Calculated properties

Ca$_{6}$AgAl [Pmn2$_{1}$, orthorhombic]
functional: DFT-PBE
volume of the conventional unit cell: 555.4 Å³
number of atoms in the cell: 16
volume per atom: 34.71 Å³

magnesium thioaluminate (MgAl$_{2}$S$_{4}$) [I$\bar{4}$, tetragonal]
functional: DFT-r2SCAN
volume of the conventional unit cell: 310.4 Å³
number of atoms in the cell: 14

RbSeH [P2$_{1}$/m, monoclinic]
functional: r²SCAN+rVV10
volume of the conventional unit cell (6 atoms): 169.1 Å³

ZnTe [P6422]
functional: DFT-r2SCAN
volume of the conventional unit cell: 155.3 Å³
number of atoms in the cell: 6
volume per atom: 25.88 Å³

Na$_{3}$AuS$_{2}$ [R$\bar{3}$c, rhombohedral]
functional: DFT-PBE
volume of the conventional unit cell (hexagonal axes, 36 atoms): 864.7 Å³

Cs$_{2}$LiCrF$_{6}$ [Fm$\bar{3}$m, cubic]
functional: r²SCAN+U
volume of the conventional unit cell (Z = 4): 622.0 Å³
volume per atom: 15.55 Å³

Ag$_{2}$ZnGeTe$_{4}$ [I$\bar{4}$, tetragonal]
functional: PET-OMat-S (machine-learned potential)
volume of the conventional unit cell: 504.3 Å³
number of atoms in the cell: 16

Hf$_{6}$PtAl$_{2}$ [P$\bar{6}$2m, hexagonal]
functional: rVV10
volume of the conventional unit cell: 184.1 Å³
number of formula units Z: 1

TaO(AsO4) [Pnma]
functional: DFT-r2SCAN
volume of the conventional unit cell (Z = 4): 441.6 Å³
volume per atom: 15.77 Å³

rutile SnO2 [P42/mnm]
functional: PET-OMAD-S (machine-learned potential)
volume of the conventional unit cell: 73.08 Å³
number of atoms in the cell: 6

phenakite (beryllium silicate)
functional: vdW-DF2
volume of the conventional unit cell (hexagonal axes, 126 atoms): 1166 Å³

Cs3Au2I [P4/mmm]
functional: DFT-r2SCAN
volume of the conventional unit cell: 255.8 Å³
number of atoms in the cell: 6
volume per atom: 42.63 Å³

LuZr$_{3}$Ni$_{2}$ [Cmmm, orthorhombic]
functional: DFT-r2SCAN
volume of the conventional unit cell: 457.0 Å³
number of atoms in the cell: 24

TiPtPb [F$\bar{4}$3m, cubic]
functional: EAM (force field)
volume of the conventional unit cell: 283.6 Å³
number of formula units Z: 4

Al$_{5}$PAs$_{4}$ [R$\bar{3}$m, rhombohedral]
functional: GFN1-xTB (tight binding)
volume of the conventional unit cell (hexagonal axes): 498.8 Å³
number of formula units Z: 3

NbTe3 [P21/m]
functional: rev-vdW-DF2
volume of the conventional unit cell: 216.7 Å³
number of atoms in the cell: 8